Calculated properties

formula	space group	theory	result	measured
VWMo2	P4/mmm	r²SCAN	energy above the convex hull 10 meV/atom; cohesive energy per atom 6.08 eV per atom; DOS at the Fermi level 0.42 per eV per atom; bare electronic specific heat coefficient γ 3.92 mJ/(mol K²); ρ_calc 11.73 g/cm^3; formation energy with SOC -0.096 eV per atom	-
ZrFe₃B₂	P6/mmm	r²SCAN	energy above the convex hull 223 meV/atom; cohesive energy per atom 5.65 eV per atom; DOS at the Fermi level 0.55 per eV per atom; bare electronic specific heat coefficient γ 7.74 mJ/(mol K²); ρ_calc 7.22 g/cm^3	-
Cu₇Te₄	P3̄m1	r²SCAN	energy above the convex hull 0.0 meV/atom; cohesive energy per atom 3.38 eV per atom; DOS at the Fermi level 0.27 per eV per atom; bare electronic specific heat coefficient γ 7.0 mJ/(mol K²); ρ_calc 7.31 g/cm^3; formation energy with SOC -0.075 eV per atom	-
Mg₂FeCo₃	R3̄m	r²SCAN	energy above the convex hull 99 meV/atom; cohesive energy per atom 3.69 eV per atom; DOS at the Fermi level 0.57 per eV per atom; bare electronic specific heat coefficient γ 8.04 mJ/(mol K²); ρ_calc 5.74 g/cm^3	-
CoInNbS₃	P2₁/m	r²SCAN	energy above the convex hull 114 meV/atom; cohesive energy per atom 4.53 eV per atom; DOS at the Fermi level 0.11 per eV per atom; bare electronic specific heat coefficient γ 1.62 mJ/(mol K²); ρ_calc 4.92 g/cm^3	-
HfV₂Pd₉	P4/mmm	r²SCAN	energy above the convex hull 4 meV/atom; cohesive energy per atom 4.86 eV per atom; DOS at the Fermi level 0.46 per eV per atom; bare electronic specific heat coefficient γ 13.0 mJ/(mol K²); ρ_calc 11.4 g/cm^3; formation energy with SOC -0.474 eV per atom	-
Fe₅Co₆Ge	Immm	r²SCAN	energy above the convex hull 5 meV/atom; cohesive energy per atom 4.84 eV per atom; DOS at the Fermi level 0.26 per eV per atom; bare electronic specific heat coefficient γ 7.4 mJ/(mol K²); ρ_calc 8.46 g/cm^3	-
IrCu₃Zn	P2₁/m	r²SCAN	energy above the convex hull 105 meV/atom; cohesive energy per atom 4.05 eV per atom; DOS at the Fermi level 0.40 per eV per atom; bare electronic specific heat coefficient γ 4.75 mJ/(mol K²); ρ_calc 11.88 g/cm^3; formation energy with SOC 0.008 eV per atom	-
Sr₂Pt₃In₅	Cmc2₁	r²SCAN	energy above the convex hull 35 meV/atom; cohesive energy per atom 4.01 eV per atom; DOS at the Fermi level 0.50 per eV per atom; bare electronic specific heat coefficient γ 11.7 mJ/(mol K²); ρ_calc 9.60 g/cm^3; formation energy with SOC -0.729 eV per atom	-
LaIrZnGe₂	I4̄m2	r²SCAN	energy above the convex hull 102 meV/atom; cohesive energy per atom 4.71 eV per atom; DOS at the Fermi level 0.47 per eV per atom; bare electronic specific heat coefficient γ 5.60 mJ/(mol K²); ρ_calc 9.48 g/cm^3; formation energy with SOC -0.647 eV per atom	-
Ti₄SnS₈	R3̄m	r²SCAN	energy above the convex hull 15 meV/atom; cohesive energy per atom 4.89 eV per atom; DOS at the Fermi level 0.47 per eV per atom; bare electronic specific heat coefficient γ 14.3 mJ/(mol K²); ρ_calc 3.39 g/cm^3; formation energy with SOC -1.382 eV per atom	-
NbInSb	Fddd	r²SCAN	energy above the convex hull 112 meV/atom; cohesive energy per atom 3.96 eV per atom; DOS at the Fermi level 0.48 per eV per atom; bare electronic specific heat coefficient γ 3.42 mJ/(mol K²); ρ_calc 8.12 g/cm^3; formation energy with SOC -0.168 eV per atom	-
ScIn₂Al	P4/mmm	r²SCAN	energy above the convex hull 57 meV/atom; cohesive energy per atom 3.47 eV per atom; DOS at the Fermi level 0.43 per eV per atom; bare electronic specific heat coefficient γ 4.04 mJ/(mol K²); ρ_calc 6.06 g/cm^3	-
Pd6B	C2/c	r²SCAN	energy above the convex hull 0.0 meV/atom; cohesive energy per atom 4.60 eV per atom; DOS at the Fermi level 0.55 per eV per atom; bare electronic specific heat coefficient γ 9.03 mJ/(mol K²); ρ_calc 10.99 g/cm^3	-
CaSc₂Pd₄Ge₄	Immm	r²SCAN	energy above the convex hull 0.0 meV/atom; cohesive energy per atom 4.71 eV per atom; DOS at the Fermi level 0.30 per eV per atom; bare electronic specific heat coefficient γ 7.7 mJ/(mol K²); ρ_calc 7.25 g/cm^3	-
La₂RhCuGe₄	Amm2	r²SCAN	energy above the convex hull 0.0 meV/atom; cohesive energy per atom 4.90 eV per atom; DOS at the Fermi level 0.37 per eV per atom; bare electronic specific heat coefficient γ 6.88 mJ/(mol K²); ρ_calc 7.47 g/cm^3	-
Cr₄GeSe₈	F4̄3m	r²SCAN	energy above the convex hull 14 meV/atom; cohesive energy per atom 3.63 eV per atom; DOS at the Fermi level 0.06 per eV per atom; bare electronic specific heat coefficient γ 1.7 mJ/(mol K²); ρ_calc 5.25 g/cm^3	-
HoNi₉In₂	P4/mbm	r²SCAN	energy above the convex hull 13 meV/atom; DOS at the Fermi level 0.77 per eV per atom; bare electronic specific heat coefficient γ 21.8 mJ/(mol K²); ρ_calc 9.59 g/cm^3; non-4f contribution to the total magnetic moment 0.00 μB per formula unit	-
fluorite-type CoSi₂	Fm3̄m	r²SCAN	energy above the convex hull 0.0 meV/atom; cohesive energy per atom 5.09 eV per atom; DOS at the Fermi level 0.32 per eV per atom; bare electronic specific heat coefficient γ 2.25 mJ/(mol K²); ρ_calc 5.09 g/cm^3	cohesive energy = 341.1 kcal/mol (latent heat of sublimation), Sommerfeld coefficient = 3.69 mJ/(mol K²) (low-temperature specific heat), density = 4.92 g/cm³ (CaF2 type)
V₂MoRu₅	Fmm2	r²SCAN	energy above the convex hull 95 meV/atom; cohesive energy per atom 5.92 eV per atom; DOS at the Fermi level 0.89 per eV per atom; bare electronic specific heat coefficient γ 16.88 mJ/(mol K²); ρ_calc 10.57 g/cm^3	-
Zn2In2Ga	P4/mbm	r²SCAN	energy above the convex hull 113 meV/atom; cohesive energy per atom 2.01 eV per atom; DOS at the Fermi level 0.39 per eV per atom; bare electronic specific heat coefficient γ 4.55 mJ/(mol K²); ρ_calc 7.06 g/cm^3	-
CrRh4Ir	Cmmm	r²SCAN	energy above the convex hull 0.0 meV/atom; cohesive energy per atom 5.53 eV per atom; DOS at the Fermi level 0.88 per eV per atom; bare electronic specific heat coefficient γ 12.42 mJ/(mol K²); ρ_calc 13.31 g/cm^3; formation energy with SOC -0.134 eV per atom	-
La₂PtGe₂	C2/m	r²SCAN	energy above the convex hull 6 meV/atom; cohesive energy per atom 5.36 eV per atom; DOS at the Fermi level 0.38 per eV per atom; bare electronic specific heat coefficient γ 4.45 mJ/(mol K²); ρ_calc 8.32 g/cm^3; formation energy with SOC -1.096 eV per atom	-
CdZnAsBr	R3m	r²SCAN+rVV10	energy above the convex hull 61 meV/atom; cohesive energy per atom 2.34 eV per atom; DOS at the Fermi level 0.015 per eV per atom; bare electronic specific heat coefficient γ 0.12 mJ/(mol K²); ρ_calc 5.12 g/cm^3	-